Calculated properties

At the diffusion Monte Carlo on cohesion (with LDA's fixed nodes, against r2SCAN) level, AlNaK2As2 in Ibam, #72 shows a ΔE_coh (DMC − DFT) of 0.01 eV per atom.